DFT results

Crystal  Symmetry  Theory  net spin moment [μB/atom]
NTc  R3m  r²SCAN  0.0
AgBr3Sn  R3c  r2SCAN+rVV10  0.0